Simulation summary

At the r²SCAN level, ZrNb5C5 (space group Cm) shows a magnetic moment per formula unit of 0.00 μB.

At the HSEsol level, La₂CuFeO₆ (space group R-3) shows a net moment per formula unit of 3.0 μB.

At the r2SCAN+rVV10 level, Bi₂VTe₅ (space group Pm) (remark: the magnetic order is undecided) shows a magnetic moment of 3.00 μB/formula unit.

At the PBE level, HfFe₆Al₆ (space group Immm) shows a total magnetic moment of 9.76 μB/formula unit.